Computed values

Task: estimate the TM result for hexagonal Zr3Ir2AgAl3 (P-62m).
Answer: unit cell volume (Z = 1) 157.3 Å³

Task: estimate the PET-OMAD-S (machine-learned potential) result for tetragonal CaLaSe2 (P4/mmm).
Answer: volume of the conventional unit cell 105.6 Å³ and number of formula units Z 1

Q: What does r2SCAN give for monoclinic ordered Sn0.125Ge0.125Si0.75O2 (C2/m)?
A: The unit cell volume (48 atoms) is 407.2 Å³.

Q: What does PET-OMAD-S (machine-learned potential) give for tetragonal HfSnSe4 (I4_1/a)?
A: The unit cell volume (24 atoms) is 571.9 Å³.